DFT-HSE06 gives NiTiO3 (nickel titanate) (R3c) a highest Ni on-site moment magnitude within atom-centered spheres of 1.69 μ_B. When NiTiO3 (R-3) is measured, the ordered moment is 2.3 μB (for Ni, neutron diffraction).
DFT-HSE06 gives In2WO4 (P-3m1) a theoretical smallest direct band-gap energy E_g,dir of 3.24 eV and a theoretical band gap with SOC of 2.72 eV.
DFT-r2SCAN predicts that LaCu2GeP (P4/nmm) has an unscreened Drude ħω_p of 3.25 eV, an unscreened plasma energy (minimum over polarisation directions) of 1.09 eV, a lowest bulk plasmon energy of 14.93 eV, an opaque-surface solar absorptance α_sol of 47 %, a luminous transmittance of a 10 nm thick film of 23 % and a width of the photon-energy range with hyperbolic dispersion of 0.31 eV.
r2SCAN with HSE06 band edges gives Mg on La's site in La2TiO5 (Pnma) (site 4c at 0.1 0.25 0.22, in the growth that favours it most) (remark: further charges may be stable) a defect formation energy with E_F halfway between the VBM and CBM of 1.59 eV.
HSE12s predicts that a (110)-oriented surface of RhBi4 (P4/nbm) (19.9 Å thin film) (remark: doubtful) has an electronic DOS in a window of about ±0.2 eV centered on the Fermi energy of 0.410 states/eV per atom.
DFT-PBEsol gives Ti8ZnPt3 (C2/m) a ΔH_f of -0.58 eV atom⁻¹.
DFT-r2SCAN gives KBr2 (R-3m) a static ε_r of 11.3.
DFT-r2SCAN predicts that a (110)-oriented surface of SrCa2LaIr (P4/mmm) (terminated by 2 Ca over SrLaIr) has a vacuum work function of 2.61 eV.
r2SCAN+rVV10 and r2SCAN predicts that InGaTeSe (P3m1) has a Frohlich constant for electrons of 0.249, a conduction-band polaron binding energy of 6.0 meV, a polaronic electron mass of 0.16 mₑ, a Fröhlich α (holes) of 0.391, a hole polaron binding energy of 9.5 meV and a polaron effective mass m_p* (holes) of 0.29 mₑ.
r2SCAN+rVV10 gives C3H12N12O2 (P-1) an average QTAIM charge of C of 1.20 e, an average QTAIM charge of H of 0.36 e, an average QTAIM charge of O of -0.60 e and an average QTAIM charge of N of -0.56 e.
r2SCAN+rVV10 shifted to the HSE06 gap gives C4H4BrN2NaO3 (C2/c) a direct-transition absorption onset at α = 1 × 10⁴ cm⁻¹ of 4.51 eV, a theoretical absorption onset energy minus bandgap of 0.04 eV, a direct-transition absorption onset at α = 10 × 10⁴ cm⁻¹ of 6.03 eV, a direct optical absorption coefficient α at λ = 589 nm of 0.00 per μm and a theoretical maximum power conversion efficiency of a 0.5 μm thick solar cell from direct absorption of 0.0 %.
DFT-r2SCAN predicts that Nb2GaN (P6_3/mmc) has a B_0 of 212 GPa.